Calculated properties

| crystal | symmetry | theory | result |
|---|---|---|---|
| Na3AuS2 | R32 | DFT-PBEsol | unit-cell volume (hexagonal axes) 529.9 Å³; number of formula units Z 3 |
| Zr2TiNi4P4 | Pm | DFT (r2SCAN) | cell volume (11 atoms) 155.8 Å³ |
| Ag3Se4Ta | P-43m | optB88-vdW | volume of the unit cell (Z = 1) 238.2 Å³ |
| AsP6Sb | R3 | DFT (r2SCAN) | cell volume (hexagonal axes) 529.3 Å³; number of atoms in the cell 24 |